Simulation summary

ScTeSe (Cm) by LDA → volume of the unit cell 305.2 Å³, number of formula units Z 4, volume per atom 25.43 Å³